Calculated properties

Task: estimate the r2SCANh result for Sr3Ge2Sb4 [P2_1/c].
Answer: unit-cell volume (36 atoms) 1196 Å³ and volume per atom 33.21 Å³

Task: estimate the DFT-PBEsol result for AlMo4C3 [P6_3/mmc].
Answer: unit-cell volume 189.6 Å³ and number of formula units Z 2